{"compound": "Tutton salt Tl₂Cu(SeO₄)₂·6H₂O", "method": "r2SCAN+U", "unit cell volume (Z = 2) [Å³]": 711.1, "volume per atom [Å³]": 11.47}